Calculated properties

When a-HfO2-SiO2-La2O3 (22.2 mol% SiO2 and 5.8 mol% La2O3, balance HfO2) is calculated with r2SCAN+rVV10 (remark: a learned potential made the glass), the Cahill–Pohl κ_min at 300 K is 0.87 W/mK, the Cahill-Pohl minimum thermal conductivity at high temperature is 0.95 W/mK, the longitudinal sound speed c_L is 4.64 km/s and the shear wave velocity is 2.42 km/s. We ran r2SCAN+rVV10 on a-La2O3-Al2O3-ZrO2-HfO2 (13.5 mol% Al2O3, 10.8 mol% ZrO2 and 9 mol% HfO2, balance La2O3) (remark: a learned potential made the glass) and found that its Cahill–Pohl κ_min at 300 K is 0.75 W/mK, its Cahill-Pohl minimum thermal conductivity at high temperature is 0.82 W/mK, its longitudinal sound speed c_L is 4.63 km/s and its shear wave velocity is 2.29 km/s. When amorphous Al60Hf28Si12 oxynitride with 44% N is calculated with r2SCAN+rVV10 (remark: a learned potential made the glass), the Cahill–Pohl κ_min at 300 K is 1.2 W/mK, the Cahill-Pohl minimum thermal conductivity at high temperature is 1.5 W/mK, the longitudinal sound speed c_L is 6.52 km/s and the shear wave velocity is 3.50 km/s.